First-principles data

At the r2SCAN level, La$_2$Mg$_4$NiIr in Amm2 shows a 5d-projected electron count per La site in the occupied bands of 2.7, a normalized first moment of the occupied La 5d projected density of states about E$_F$ of -1.94 eV, a 4f-projected electron count per La site in the occupied bands of 0.2, a normalized first moment of the occupied La 4f projected density of states about E$_F$ of -1.35 eV, a 3d-projected electron count per Ni site in the occupied bands of 9.0 and a normalized first moment of the occupied Ni 3d projected density of states about E$_F$ of -1.57 eV.

At the r2SCAN level, NiPt2Zn4 in R-3m shows a 3d-projected electron count per Ni site in the occupied bands of 9.1, a normalized first moment of the occupied Ni 3d projected density of states about E$_F$ of -1.37 eV, a 5d-projected electron count per Pt site in the occupied bands of 9.4, a normalized first moment of the occupied Pt 5d projected density of states about E$_F$ of -3.53 eV, a 3d-projected electron count per Zn site in the occupied bands of 10 and a normalized first moment of the occupied Zn 3d projected density of states about E$_F$ of -7.25 eV.

According to r2SCAN+rVV10, Pd$_2$Se$_3$ in Cmcm has a 4d-projected electron count per Pd site in the occupied bands of 9.0, a palladium 4d band centre (filled states only, valence band top at zero) of -3.02 eV, a 4p-projected electron count per Se site in the occupied bands of 4.2 and a selenium 4p band centre (filled states only, valence band top at zero) of -3.79 eV.

According to r2SCAN, Lu$_5$Pb$_3$ in P6$_3$/mcm has a 5d-projected electron count per Lu site in the occupied bands of 2.0, a normalized first moment of the occupied Lu 5d projected density of states about E$_F$ of -2.05 eV, a 4f-projected electron count per Lu site in the occupied bands of 14, a normalized first moment of the occupied Lu 4f projected density of states about E$_F$ of -5.56 eV, a 6s-projected electron count per Pb site in the occupied bands of 1.4 and a normalized first moment of the occupied Pb 6s projected density of states about E$_F$ of -9.28 eV.

According to r2SCAN, Y$_2$Zn$_3$Sn$_3$ in Pmmm has a 4d-projected electron count per Y site in the occupied bands of 2.7, a normalized first moment of the occupied Y 4d projected density of states about E$_F$ of -2.47 eV, a 3d-projected electron count per Zn site in the occupied bands of 10, a normalized first moment of the occupied Zn 3d projected density of states about E$_F$ of -7.50 eV, a 5s-projected electron count per Sn site in the occupied bands of 1.5 and a normalized first moment of the occupied Sn 5s projected density of states about E$_F$ of -7.65 eV.

According to r2SCAN, BaAg$_4$In$_6$ in P$\bar{6}$m2 has a 5p-projected electron count per In site in the occupied bands of 2.2 and a normalized first moment of the occupied In 5p projected density of states about E$_F$ of -3.24 eV.

At the r2SCAN+rVV10 level, LiSrBi in Pnma shows a 6s-projected electron count per Bi site in the occupied bands of 1.8, a bismuth 6s band centre (filled states only, valence band top at zero) of -10.34 eV, a 6p-projected electron count per Bi site in the occupied bands of 4.9 and a bismuth 6p band centre (filled states only, valence band top at zero) of -1.81 eV.

At the r2SCAN level, Ta$_4$FeNi in I422 shows a 5d-projected electron count per Ta site in the occupied bands of 4.0, a normalized first moment of the occupied Ta 5d projected density of states about E$_F$ of -2.22 eV, a 3d-projected electron count per Fe site in the occupied bands of 6.9, a normalized first moment of the occupied Fe 3d projected density of states about E$_F$ of -1.84 eV, a 3d-projected electron count per Ni site in the occupied bands of 8.7 and a normalized first moment of the occupied Ni 3d projected density of states about E$_F$ of -2.83 eV.

At the r2SCAN level, Ta2Mn2Ir2GaAl in P-4m2 shows a 4s-projected electron count per Ga site in the occupied bands of 1.1, a gallium 4s band centre (filled states only, valence band top at zero) of -8.20 eV, a 4p-projected electron count per Ga site in the occupied bands of 2.5, a gallium 4p band centre (filled states only, valence band top at zero) of -4.36 eV, a 3p-projected electron count per Al site in the occupied bands of 2.4 and an aluminum 3p band centre (filled states only, valence band top at zero) of -4.24 eV.

At the r2SCAN level, Ba(ClO$_3$)$_2$·H$_2$O in C2/c shows a 2p-projected electron count per O site in the occupied bands of 4.8 and an oxygen 2p band centre (filled states only, valence band top at zero) of -2.77 eV.

According to r2SCAN+rVV10, LiInSnSe4 in I-4 has a 4p-projected electron count per Se site in the occupied bands of 4.6 and a selenium 4p band centre (filled states only, valence band top at zero) of -1.77 eV.

At the r2SCAN+U level, SrCuZn2F8 in Cmmm shows a 3d-projected electron count per Cu site in the occupied bands of 9.1, a copper 3d band centre (filled states only, valence band top at zero) of -3.08 eV, a 3d-projected electron count per Zn site in the occupied bands of 10, a zinc 3d band centre (filled states only, valence band top at zero) of -3.56 eV, a 2p-projected electron count per F site in the occupied bands of 5.8 and a fluorine 2p band centre (filled states only, valence band top at zero) of -3.03 eV.